In2SSe2 (I41md, No. 109) | HSEsol | theoretical electronic band gap: 2.3 eV
Br6FePt (C2/c, No. 15) | HSE06 | theoretical electronic band gap: 2.0 eV